DFT results

RbLuO2 (#166)
functional: DFT (r2SCAN)
volume of the unit cell (hexagonal axes): 194.9 Å³
number of atoms in the cell: 12

Al2AsSb (#115)
functional: PBE+D3(BJ)
volume of the unit cell: 103.4 Å³
number of formula units Z: 1
volume per atom: 25.85 Å³

Sb2Se2Te (R-3m)
functional: MACE-MPA-0+D3(BJ) (machine-learned potential)
volume of the unit cell (hexagonal axes): 418.1 Å³
number of formula units Z: 3
volume per atom: 27.87 Å³

LaNiRhSn2 (#129)
functional: DFT (r2SCAN)
volume of the unit cell: 208.6 Å³
number of atoms in the cell: 10
volume per atom: 20.86 Å³

Y2InGaO6 (#164)
functional: DFT (PBEsol)
volume of the unit cell (10 atoms): 139.7 Å³

ZrPtPb (#216)
functional: r2SCAN+rVV10
volume of the unit cell (12 atoms): 267.6 Å³
volume per atom: 22.30 Å³

Mn14CrCo (#123)
functional: DFT (r2SCAN)
volume of the unit cell (Z = 1): 167.7 Å³
volume per atom: 10.48 Å³

ScBi2SbTe6 (#160)
functional: DFT (LDA)
volume of the unit cell (hexagonal axes, 30 atoms): 945.5 Å³

TaMnCoGa (#216)
functional: MACE-MPA-0 (machine-learned potential)
volume of the unit cell: 212.9 Å³
number of atoms in the cell: 16

ZrTiPd2Cu2In2 (#115)
functional: AM05
volume of the unit cell (8 atoms): 128.7 Å³

La2BiV2O8(PO4) (#15)
functional: DFT (r2SCAN)
volume of the unit cell: 928.8 Å³
number of formula units Z: 4

SmTl3 (Pm-3m)
functional: DFT (PBE)
volume of the unit cell (4 atoms): 111.5 Å³
volume per atom: 27.88 Å³

TaWMo (Fmm2)
functional: DFT (r2SCAN)
volume of the unit cell: 196.8 Å³
number of formula units Z: 4

KBaRu2O6 (#47)
functional: DFT (PBEsol)
volume of the unit cell (10 atoms): 120.7 Å³
volume per atom: 12.07 Å³

Ba5(BO3)3Cl (C2221)
functional: DFT (r2SCAN)
volume of the unit cell: 1238 Å³
number of formula units Z: 4
volume per atom: 17.20 Å³

EuIrP (P213)
functional: DFT (r2SCAN)
volume of the unit cell: 244.3 Å³
number of formula units Z: 4